DFT results

Crystal  Space group  Method  Result
Li2NbSbO6  P-1  r²SCAN  volume 11.6 Å³/atom
CsLiHf2S5  C2/m  HSE06  calculated band gap 2.48 eV